Compound, Method, Remark, Calculated optical band gap (Tauc) [eV], Refractive index n at λ = 633 nm
Al2O3-TiO2 glass (molar ratio 44.9:55.1), r2SCAN with HSE06's shift, a learned potential made the glass, 4.145, 1.990